[MACE-MPA-0 (machine-learned potential)] Mo13Ti3 (Amm2): enthalpy of formation = -0.10 eV atom⁻¹
[HSE06] PbAu5 (R32): enthalpy of formation = 0.02 eV atom⁻¹
[HSE06] Li3MgNi3RuO8 (P2): enthalpy of formation = -1.74 eV atom⁻¹
[r2SCAN] AlNb2Ta3 (Cmmm): enthalpy of formation = -0.11 eV atom⁻¹
[r2SCAN] AgLa3SiSe7 (P63): enthalpy of formation = -1.68 eV atom⁻¹
[r2SCAN+rVV10] C8H10Cu2I3NO2 (P-1): enthalpy of formation = -0.24 eV atom⁻¹
[r2SCAN] B7NP6 (I-4m2): enthalpy of formation = -0.39 eV atom⁻¹
[r2SCAN] SnGaPt2 (P21/m): enthalpy of formation = -0.65 eV atom⁻¹
[r2SCAN] Al5In2N4 (R3m): enthalpy of formation = -1.06 eV atom⁻¹
[r2SCAN] Ni6PdSi4 (P3m1): enthalpy of formation = -0.39 eV atom⁻¹
[r2SCAN] Ag2BeGeO4 (I-4): enthalpy of formation = -1.47 eV atom⁻¹
[SG4] ordered Cd0.6Hg0.4Se0.2Te0.8 (I-4m2): enthalpy of formation = -0.25 eV atom⁻¹
[r2SCAN] Co3PtZr2Ge4 (P-4m2): enthalpy of formation = -0.48 eV atom⁻¹
[r2SCAN+U] NiMg5O6 (C2/m): enthalpy of formation = -2.75 eV atom⁻¹
[r2SCAN+rVV10] Ac3LaNa4Te8 (R-3m): enthalpy of formation = -1.65 eV atom⁻¹
[SCAN+rVV10] Sn2Pd7CuAu2 (Cm) (remark: doubtful: it includes the strain energy of another functional's geometry): enthalpy of formation = -0.32 eV atom⁻¹
[MACE-MPA-0 (machine-learned potential)] Ni8CuAg (P4/m): enthalpy of formation = 0.12 eV atom⁻¹
[r2SCAN] ordered LaNi2As1.5P0.5 (P-4m2): enthalpy of formation = -0.96 eV atom⁻¹
[PBEsol] GdSbO4 (P2/c): enthalpy of formation = -2.40 eV atom⁻¹
[r2SCAN+U] InMnFrF6 (Imma): enthalpy of formation = -2.95 eV atom⁻¹
[r2SCAN] ordered Zr0.5Ti0.5B2 (P6/mmm): enthalpy of formation = -1.07 eV atom⁻¹
[r2SCAN+U+rVV10] LiMnIn2Cl5 (Cmc21): enthalpy of formation = -1.40 eV atom⁻¹
[r2SCAN+rVV10] PF5 (P63/mmc): enthalpy of formation = -2.83 eV atom⁻¹
[r2SCAN+rVV10] CoNiS2 (P-4m2) (remark: not the ground state): enthalpy of formation = -0.42 eV atom⁻¹
[r2SCAN] InGa2Al (Pmmm): enthalpy of formation = 0.08 eV atom⁻¹
[r2SCAN] Ti2Ta (P6/mmm): enthalpy of formation = 0.05 eV atom⁻¹
[N12] AlTa2HfC4 (P1): enthalpy of formation = -0.47 eV atom⁻¹
[r2SCAN] Ta17SbN30 (Amm2): enthalpy of formation = -1.16 eV atom⁻¹
[PBEsol] AlCu2Ta (Fm-3m): enthalpy of formation = -0.02 eV atom⁻¹
[r2SCAN] AlSc2N3 (P63/mmc): enthalpy of formation = -1.76 eV atom⁻¹
[rev-vdW-DF2] AlNi2Sc (P63/mmc): enthalpy of formation = -0.62 eV atom⁻¹
[PBEsol] PbNa2Cl6 (P-3m1): enthalpy of formation = -1.15 eV atom⁻¹